{"compound": "CaAc2Si2", "space_group": "P4/mbm, tetragonal", "method": "r²SCAN", "number of interstitial electrons per formula unit": 0.29}